Task: estimate the BEEF-vdW result for Sn$_{4}$Ni (P3$_{1}$21, no. 152).
Answer: conventional cell volume 361.7 Å³ and number of atoms in the cell 15

Q: What does r2SCAN+U give for CoCsCl$_{4}$ (C2/c, no. 15)?
A: The conventional cell volume (Z = 4) is 691.0 Å³.

Task: estimate the PBEsol+D3(BJ) result for ZnCdSe$_{2}$ (P3m1, no. 156).
Answer: conventional cell volume 97.19 Å³, number of atoms in the cell 4 and volume per atom 24.30 Å³

Q: What does r2SCAN+U give for Cu$_{2}$Rb$_{3}$O$_{5}$ (Cmcm, no. 63)?
A: The conventional cell volume (Z = 4) is 864.8 Å³ and the volume per atom is 21.62 Å³.

Task: estimate the r²SCAN result for Ni$_{3}$S$_{2}$ (trinickel disulphide) (Cmcm, no. 63).
Answer: conventional cell volume (20 atoms) 240.4 Å³

Q: What does HSE give for SnGeS$_{2}$ (Pmc2$_{1}$, no. 26)?
A: The conventional cell volume is 186.3 Å³, the number of formula units Z is 2 and the volume per atom is 23.29 Å³.

Task: estimate the GGA-PBE result for SnGe3 (P3m1).
Answer: conventional cell volume 107.6 Å³ and number of atoms in the cell 4

Q: What does rMS-RPBEl give for In$_{3}$AlCa$_{2}$O$_{8}$ (Pm, no. 6)?
A: The conventional cell volume is 190.2 Å³ and the number of formula units Z is 1.

Task: estimate the r²SCAN result for MoCo (R-3m).
Answer: conventional cell volume (hexagonal axes, 78 atoms) 1013 Å³ and volume per atom 12.99 Å³

Q: What does r²SCAN give for Zr$_{2}$Hf$_{3}$Si$_{4}$ (P4$_{1}$2$_{1}$2, no. 92)?
A: The conventional cell volume (Z = 4) is 646.6 Å³.

Task: estimate the HSE result for BaNb$_{2}$O$_{6}$ (barium metaniobate) (Pbam, no. 55).
Answer: conventional cell volume (Z = 2) 248.8 Å³

Q: What does SevenNet-l3i5 (machine-learned potential) give for TaTl$_{2}$AgO$_{4}$ (Cm, no. 8)?
A: The conventional cell volume is 322.0 Å³, the number of atoms in the cell is 16 and the volume per atom is 20.12 Å³.